When Sc2Co5InB2 (#127) is calculated with r2SCAN meta-GGA, the electron occupation of the 3d subshell per scandium atom is 1.9, the centre of gravity of the occupied Sc 3d states with respect to the Fermi energy is -2.28 eV, the electron occupation of the 3d subshell per cobalt atom is 7.9, the centre of gravity of the occupied Co 3d states with respect to the Fermi energy is -1.91 eV, the electron occupation of the 5s subshell per indium atom is 1.1 and the centre of gravity of the occupied In 5s states with respect to the Fermi energy is -6.58 eV.
We ran r2SCAN meta-GGA on LaAg2Ga2 (#139) and found that its electron occupation of the 4s subshell per gallium atom is 1.2, its centre of gravity of the occupied Ga 4s states with respect to the Fermi energy is -6.54 eV, its electron occupation of the 4p subshell per gallium atom is 2.5 and its centre of gravity of the occupied Ga 4p states with respect to the Fermi energy is -2.31 eV.
When SrHgOSe (P63mc) is calculated with r2SCAN meta-GGA, the electron occupation of the 5d subshell per mercury atom is 9.9, the occupied Hg 5d band center relative to the valence band maximum is -6.36 eV, the electron occupation of the 2p subshell per oxygen atom is 5.3, the occupied O 2p band center relative to the valence band maximum is -1.87 eV, the electron occupation of the 4p subshell per selenium atom is 5.1 and the occupied Se 4p band center relative to the valence band maximum is -2.11 eV.
We ran r2SCAN+rVV10 on Rb2KGeBr5 (#36) and found that its electron occupation of the 4p subshell per germanium atom is 1.7, its electron occupation of the 4p subshell per bromine atom is 5.6 and its occupied Br 4p band center relative to the valence band maximum is -2.30 eV.
When ZnSc4Se3 (#65) is calculated with r2SCAN meta-GGA, the electron occupation of the 3d subshell per zinc atom is 9.9, the centre of gravity of the occupied Zn 3d states with respect to the Fermi energy is -7.25 eV, the electron occupation of the 3d subshell per scandium atom is 2.0, the centre of gravity of the occupied Sc 3d states with respect to the Fermi energy is -2.43 eV, the electron occupation of the 4p subshell per selenium atom is 4.8 and the centre of gravity of the occupied Se 4p states with respect to the Fermi energy is -4.79 eV.
When BaFe2CmO5 (P4/mmm) is calculated with r2SCAN+U, the number of electrons in occupied 5f states per curium atom is 7.1, the occupied Cm 5f band center relative to the VBM is -2.37 eV, the electron occupation of the 2p subshell per oxygen atom is 5.1 and the occupied O 2p band center relative to the valence band maximum is -4.15 eV.
We ran r2SCAN+rVV10 on La6PtTe2 (#189) and found that its electron occupation of the 5s subshell per tellurium atom is 1.6, its centre of gravity of the occupied Te 5s states with respect to the Fermi energy is -12.09 eV, its electron occupation of the 5p subshell per tellurium atom is 4.2 and its centre of gravity of the occupied Te 5p states with respect to the Fermi energy is -3.97 eV.
We ran r2SCAN meta-GGA on Hf3SnC (#63) and found that its electron occupation of the 2p subshell per carbon atom is 3.3 and its centre of gravity of the occupied C 2p states with respect to the Fermi energy is -3.67 eV.